Calculated properties

compound & space group & functional & remark & energy of mixing ΔE$_{mix}$ (reference states: Zr$_2$GaN and Zr$_2$AlN, both in space group R$\bar{3}$m) [meV per atom] \\
\hline
Zr6AlGa2N3 & C2/m & LDA (VWN) & doubtful: it includes the strain energy of another functional's geometry & 3.440 \\